Q: What does MACE-MPA-0 (machine-learned potential) give for WSeO6 in No. 225?
A: The volume per atom is 12.9 Å^3/atom.